Simulation summary

HfZr2Co3 [P-3m1], (10-10) surface, 7.7 Å film | r2SCAN (remark: doubtful) | net magnetization: 0.36 μB/atom
rhombohedral β-CuSCN, neutral carbon vacancy, in the carbon-rich limit | r2SCAN | E_f (unrelaxed): 4.15 eV | variation of the total magnetic moment: 2 Bohr magnetons